Calculated properties

Crystal & Space group & System & Method & Remark & Result \\
\hline
O2Ru2S4Sr & C2 & (001)-plane biaxial strain: +1% & MACE-MPA-0 (machine-learned potential) & doubtful: it relaxed to a cell whose proportions differ from the given one's by over 8% & lowest optical phonon at the zone centre (negative if imaginary) -36.01 cm⁻¹ \\
K2Li14O14Zr3 & Immm & - & DFT (r2SCAN) & - & static dielectric constant 12.0 \\
BPt3Y & P4mm & - & DFT (r2SCAN) & - & mean Bader charge (Y) 1.91 e; mean Bader charge (Pt) -0.76 e; mean Bader charge (B) 0.37 e \\
CoMg14O16Zn & Pmmm & - & r2SCAN+U & - & bulk over shear modulus 1.34; longitudinal sound speed 9.21 km/s; transverse sound speed 5.63 km/s; mean sound speed 6.21 km/s; Debye temperature 878 K; minimum lattice thermal conductivity 2.6 W/(m K) \\
RhSbSe & P213 & (110) surface plane & r2SCAN+rVV10 & - & surface energy 1.52 J/m2 \\
Ca2F7Sr & C2/m & - & DFT (r2SCAN) & - & elastic constant (C11) 119 GPa; elastic constant (C12) 50.0 GPa; elastic constant (C13) 55.6 GPa; elastic constant (C22) 110 GPa; elastic constant (C23) 46.5 GPa; elastic constant (C33) 111 GPa \\
TiNbGe & P-62m & (10-10) surface, 5.9 Å film & DFT (r2SCAN) & - & density of states within about 0.2 eV of the Fermi level 1.163 states/eV per atom \\
glassy As0.06Se0.94 & - & - & r2SCAN with HSE06's shift & a learned potential made the glass; this method failed a lab check: Tauc gap, between like materials & calculated Tauc gap 1.449 eV \\